DFT results

SrFeZnGeAs (P4/nmm) by r²SCAN → unit-cell volume 205.5 Å³, number of formula units Z 2, volume per atom 20.55 Å³
zincblende cadmium(II) telluride by GGA-PBE → unit-cell volume 286.9 Å³, number of atoms in the cell 8
TiCu2 (Cmcm) by DFT-LDA → unit-cell volume 148.2 Å³, number of atoms in the cell 12
ZnAlSbTe (R3m) by r²SCAN+rVV10 → unit-cell volume (hexagonal axes) 348.1 Å³, number of formula units Z 3
GeSi3 (P2/m) by Tersoff (force field) → unit-cell volume 165.1 Å³, number of formula units Z 2
zincblende cadmium(II) selenide by SevenNet-0+D3(BJ) (machine-learned potential) → unit-cell volume 230.3 Å³, number of atoms in the cell 8, volume per atom 28.79 Å³
TlGaBi2 (P-4m2) by MACE-MPA-0 (machine-learned potential) (remark: doubtful) → unit-cell volume 119.0 Å³, number of atoms in the cell 4
Tl2CeCu2S4 (C2/m) by HSE → unit-cell volume (Z = 2) 416.3 Å³
TiMo3N (P4/nmm) by r²SCAN → unit-cell volume (10 atoms) 133.4 Å³
Al4PAs2Sb (Pmm2) by GFN1-xTB (tight binding) → unit-cell volume 178.1 Å³, number of atoms in the cell 8, volume per atom 22.26 Å³
Cu2MnAsO6 (P1) by r²SCAN+U → unit-cell volume (10 atoms) 101.0 Å³
Rb2PdH4 (P42/mnm) by r²SCAN → unit-cell volume 294.7 Å³, number of formula units Z 2, volume per atom 21.05 Å³
scheelite lutetium vanadate by GGA-PBEsol → unit-cell volume (24 atoms) 269.7 Å³, volume per atom 11.24 Å³
W2Mo5 (R-3m) by EAM (force field) → unit-cell volume (hexagonal axes) 331.4 Å³, number of formula units Z 3
BeCdSi2As4 (I-4) by GGA-PBEsol → unit-cell volume 339.3 Å³, number of atoms in the cell 16
Gd(SH)S (R-3m) by r²SCAN+rVV10 → unit-cell volume (hexagonal axes) 499.4 Å³, number of atoms in the cell 24